Calculated properties

formula & space group & functional & result \\
\hline
SrLa₂TaS₆Cl & P2₁, monoclinic & hybrid DFT (HSE06) & computed min. direct gap 2.57 eV \\
V₂Ru₃In & P4/mmm, tetragonal & DFT (r2SCAN) & ρλ along the worst axis 48.6 ×10⁻¹⁶ Ω m²; current spin polarisation P 27 % \\
BaLaON & Pca2₁, orthorhombic & DFT (r2SCAN) & highest LO frequency of the IR-active modes 525 cm-1 \\
P3₁21 AlAsO₄(011̄2)/Pmc2₁ ScAlN₂(110) [wurtzite (10-10)] junction & - & r2SCAN+rVV10 with HSE06 band edges & valence-band offset (film minus the substrate) -3.50 eV; conduction-band offset (film minus the substrate) -1.48 eV \\